At the r2SCAN level, ordered ZnGa0.5Al0.5 (Pmma) shows an energy above hull of 63 meV/atom, a cohesive energy of 2.28 eV/atom, a states at Fermi level of 0.28 per eV per atom, an unenhanced Sommerfeld coefficient of 1.32 mJ/(mol K²) and a density of 6.13 g/cm³.